DFT results

Formula & Space group & System & Method & Remark & Result \\
\hline
rutile SnO2 & P42/mnm, no. 136 & complex of indium at the tin position and aluminum at the tin position & DFT-HSE06 & - & total spin moment for q = -1 1 Bohr magnetons; total spin moment for q = -2 0 Bohr magnetons \\
bixbyite In2O3 & Ia-3 & Zr on In's site next to a vacancy of In & DFT-HSE06 & - & total spin moment for q = -2 0 Bohr magnetons \\
monoclinic HfO2 & P21/c, no. 14 & complex of tantalum at the hafnium position and sulfur at the oxygen position & DFT-HSE06 & a level of S_O–Ta_Hf may be missing & total spin moment for q = +3 0 Bohr magnetons; total spin moment for q = +1 0 Bohr magnetons; total spin moment for q = 0 1 Bohr magnetons; total spin moment for q = -1 2 Bohr magnetons \\
alpha-GaN & - & complex of calcium at the gallium position and carbon at the nitrogen position & DFT-HSE06 & C_N–Ca_Ga(+4) may not be converged & total spin moment for q = +4 0 Bohr magnetons \\
zircon-type ZrSiO4 & - & complex of a hydrogen interstitial defect and a silicon vacancy & DFT-HSE06 & - & total spin moment for q = -3 0 Bohr magnetons \\
β-Ga2O3 & C2/m, no. 12 & complex of a hydrogen interstitial defect and a gallium vacancy & DFT-HSE06 & the host may rearrange around v_Ga–H_i(+1); v_Ga–H_i can rearrange into a lower defect & total spin moment for q = +1 1 Bohr magnetons \\
α-Al2O3 & R-3c & Ga on Al's site next to Ge on Al's site & DFT-HSE06 & some electrons of Ga_Al–Ge_Al(-3) may be the host's own & total spin moment for q = -3 0 Bohr magnetons \\
α-quartz SiO2 & - & complex of a lithium interstitial defect and hafnium at the silicon position & DFT-HSE06 & the host may rearrange around Hf_Si–Li_i(-1) & total spin moment for q = -1 0 Bohr magnetons \\
A-type La2O3 & - & complex of strontium at the lanthanum position and strontium at the lanthanum position & DFT-HSE06 & the host may rearrange around Sr_La–Sr_La(+1); a lower state of Sr_La–Sr_La(+1) may be missing & total spin moment for q = +1 1 Bohr magnetons \\
argutite (GeO2) & - & complex of a hydrogen interstitial defect and arsenic at the germanium position & DFT-HSE06 & - & total spin moment for q = +2 0 Bohr magnetons; total spin moment for q = 0 0 Bohr magnetons \\
Si-I & - & complex of a single vacancy and a substitutional tin dopant & DFT-HSE06 & - & total spin moment for q = +1 1 Bohr magnetons; total spin moment for q = 0 2 Bohr magnetons; total spin moment for q = -1 1 Bohr magnetons; total spin moment for q = -2 0 Bohr magnetons \\
wurtzite AlN & - & complex of titanium at the aluminum position and sulfur at the nitrogen position & DFT-HSE06 & - & total spin moment for q = +2 0 Bohr magnetons; total spin moment for q = +1 1 Bohr magnetons; total spin moment for q = 0 2 Bohr magnetons \\
cuprite Cu2O & - & complex of sodium at the copper position and chlorine at the oxygen position & DFT-HSE06 & Cl_O–Na_Cu(-1) has rearranged away from the named sites & total spin moment for q = -1 0 Bohr magnetons \\
hafnium zirconium oxide HfZrO4 & Pc, no. 7 & complex of magnesium at the hafnium position and lanthanum at the zirconium position, ordered alloy structure & DFT-HSE06 & the host may rearrange around La_Zr–Mg_Hf(+2); another spin is within 0.1 eV & total spin moment for q = +2 1 Bohr magnetons \\
4H-SiC & P63mc & C on Si's site next to Ti on Si's site & DFT-HSE06 & - & total spin moment for q = 0 0 Bohr magnetons; total spin moment for q = -1 1 Bohr magnetons \\
zinc-blende GaAs & F-43m, no. 216 & complex of copper at the gallium position and boron at the gallium position & DFT-HSE06 & - & total spin moment for q = -1 1 Bohr magnetons; total spin moment for q = -2 0 Bohr magnetons \\
diamond (C) & - & complex of a hydrogen interstitial defect and a substitutional sulfur dopant & DFT-HSE06 & - & total spin moment for q = +1 0 Bohr magnetons; total spin moment for q = 0 1 Bohr magnetons; total spin moment for q = -1 0 Bohr magnetons \\
zinc-blende CdTe & F-43m, no. 216 & complex of a cadmium vacancy and phosphorus at the tellurium position & DFT-HSE06 & the host may rearrange around P_Te–v_Cd(-1); P_Te–v_Cd can rearrange into a lower defect & total spin moment for q = -1 0 Bohr magnetons \\
cubic Y2O3 & Ia-3, no. 206 & complex of an yttrium vacancy and silicon at the yttrium position & DFT-HSE06 & - & total spin moment for q = -2 0 Bohr magnetons \\
2H-WS2 & P63/mmc & Ta on W's site & DFT-HSE06 & - & total spin moment for q = -1 0 Bohr magnetons \\
ceria (CeO2) & Fm-3m & O vacancy & DFT-HSE06 & - & total spin moment for q = +2 0 Bohr magnetons \\
GaSb-I & - & complex of zinc at the gallium position and a gallium-on-antimony antisite & DFT-HSE06 & - & total spin moment for q = -1 0 Bohr magnetons; total spin moment for q = -2 1 Bohr magnetons \\
Si2N2O & Cmc21 & vacancy of O next to a vacancy of Si & DFT-HSE06 & another spin is within 0.1 eV & total spin moment for q = 0 2 Bohr magnetons \\
beta-Si3N4 & P63/m & Hf on Si's site next to Mg on Si's site & DFT-HSE06 & - & total spin moment for q = 0 0 Bohr magnetons; total spin moment for q = -1 1 Bohr magnetons; total spin moment for q = -2 0 Bohr magnetons \\